Computed values

RbLaW2O8 (rubidium lanthanum tungsten oxide) [C2/m], 300 K / r2SCAN / lattice thermal conductivity κL 2.3 W/mK / isotopically pure lattice thermal conductivity 2.3 W/mK / lattice contribution to the thermal conductivity with 100 nm grains 1.8 W/mK / lattice component of thermal diffusivity 1.1 mm²/s / volumetric heat capacity at constant volume 2.16 MJ/(m³ K) / heat-capacity-weighted anharmonic phonon linewidth as a percentage of frequency 2.4
Hf2N2S [Immm], 300 K / r2SCAN / lattice thermal conductivity κL 16 W/mK / isotopically pure lattice thermal conductivity 16 W/mK / lattice contribution to the thermal conductivity with 100 nm grains 8.7 W/mK / lattice component of thermal diffusivity 8.1 mm²/s / volumetric heat capacity at constant volume 1.97 MJ/(m³ K) / heat-capacity-weighted anharmonic phonon linewidth as a percentage of frequency 1.5
Ba4Mn3HfO12 (barium manganese hafnium oxide) [R-3m], 300 K / r²SCAN+U / κ_lat (a axis) 5.3 W/mK / lattice thermal conductivity along [010] 5.3 W/mK / lattice thermal conductivity along the c axis 5.4 W/mK
Sr5O14P3 [P63/m], 300 K / r2SCAN (remark: metallic, and in good metals electrons carry most of the heat; the lattice part leaves out scattering by electrons, so may be too high) / κ_lat (a axis) 1.3 W/mK / lattice thermal conductivity along [010] 1.3 W/mK / lattice thermal conductivity along the c axis 2.1 W/mK